Calculated properties

[r2SCAN+rVV10] Ba6P3O in Cmc21, no. 36 (remark: without LO-TO splitting): highest zone-center phonon frequency = 319 cm⁻¹